Pd₄Pt₁₅Ag (space group P4/mmm) by DFT (r2SCAN) => DOS(E_F) (with SOC) 1.50 per eV per atom
Sr₂CePuN₄ (space group P2/m) by DFT (r2SCAN) => ΔE_f -1.36 eV/atom
Ho₂BiO₂ (space group I4/mmm) by DFT (r2SCAN) => position of the reflectivity dip 500 nm, reflectivity at the dip 9 %
Sr6LaCuNi4Te4O24 (space group P-1), (001) surface, on: cation by r2SCAN+U => adsorption energy of CO at a cation site -1.49 eV